Q: What does WC give for Br6 Rb2 Ta1 (Fm3̄m)?
A: The lowest zone-centre optic mode frequency (negative when imaginary) is 22.21 cm⁻¹.

Task: estimate the r²SCAN with HSE06 band edges result for Ga on InAs(110) (remark: this method failed a lab check: a barrier's change between two contacts on one III–V crystal; this method failed a lab check: a barrier's change between two nitrides or other such compounds on Si or Ge).
Answer: ΦBn -0.28 eV and ΦBp 0.53 eV

Q: What does TM give for Be1 Hg3 S2 Se2 (Fmm2) ((001) biaxial strain, ε = -1%)?
A: The strain energy Es is 0.787 meV per atom and the average in-plane normal stress (+ tensile, − compressive) is -0.522 GPa.

Task: estimate the r²SCAN+rVV10 result for Br4 Cu1 Pd1 (C2/m).
Answer: formation enthalpy -0.4 eV per atom

Task: estimate the r2SCAN result for CuBO2 (I-42d).
Answer: specific heat cv at 298 K 0.590 J/g·K

Task: estimate the r2SCAN result for the Al1 As2 B1 (112̄0) surface (R3m) (3.7 Å thick film).
Answer: VBM depth below vacuum 5.6 eV

Task: estimate the r²SCAN+rVV10 result for Bi2 Pd1 Sn6 (P6̄2m).
Answer: Pd-4d N(EF) per eV per Pd atom 0.18, Sn-5s N(EF) per eV per Sn atom 0.085, Sn-5p N(EF) per eV per Sn atom 0.30, Bi-6s N(EF) per eV per Bi atom 0.057 and Bi-6p N(EF) per eV per Bi atom 0.45

Task: estimate the r2SCAN result for C4 Nb1 Ti3 (Cmmm).
Answer: average on-site force constant of Ti 256 N/m, average on-site force constant of Nb 298 N/m and average on-site force constant of C 248 N/m

Q: What does r²SCAN+rVV10 with HSE06 band edges give for aluminum fluoride (011̄2) grown on Zr₃GeO₈(001)?
A: The valence band step from Zr₃GeO₈ to AlF₃ is -1.97 eV and the conduction band step from Zr₃GeO₈ to AlF₃ is 3.06 eV.

Q: What does r²SCAN+U give for Hf1 O4 V1 (C2/m)?
A: The saturation magnetization is 0.15 T.

Task: estimate the r²SCAN+U result for Co1 O6 Rh1 Sr2 (C2/m).
Answer: F_vib(50 K) 56 meV per atom, F_vib(100 K) 54 meV per atom, F_vib(200 K) 43 meV per atom, F_vib(298 K) 23 meV per atom, F_vib(600 K) -75 meV per atom and F_vib(1000 K) -261 meV per atom

Task: estimate the r2SCAN result for Hf1 O1 Zr1 (P3̄1m).
Answer: calculated density 10.16 g/cm3, formation energy ΔEcp relative to the most competing phases 17 meV per atom, cohesive energy Ec 6.91 eV per atom and electronic density of states at the Fermi level N(EF) 0.27 per eV per atom